Computed values

r2SCAN+DMFT at 600 K with a fixed double counting run on YCo3Cu2 (P6/mmm, No. 191), double counting: fixed, bands: r2scan, kelvin: 600 finished: magnetic ions' share of the states at the poorer edge of the gap by DMFT, taken as 0 if there is no gap or a wide band sets it = 0.00 %
rVV10 run on C5H10N2NiO8 (P-1, No. 2) finished: net magnetic moment = 0.08 μB/atom
r²SCAN run on ordered Ge0.1875Si0.8125 (P1, No. 1) (remark: signs depend on the cell's orientation) finished: Pockels coefficient (r51) = 0.00 pm/V, Pockels coefficient (r21) = 0.00 pm/V, Pockels coefficient (r62) = 0.00 pm/V, Pockels coefficient (r61) = 0.00 pm/V, Pockels coefficient (r12) = 0.00 pm/V, Pockels coefficient (r53) = 0.00 pm/V
r²SCAN run on YTiAsO (P4/nmm, No. 129) finished: field gradient Vzz (Y) = 6.28 ×10²¹ V/m², field gradient's asymmetry (Y) = 0.00, field gradient Vzz (Ti) = 5.23 ×10²¹ V/m², field gradient's asymmetry (Ti) = 0.00, quadrupole coupling size (Ti) = 31.2 MHz, highest NQR line (Ti) = 6.69 MHz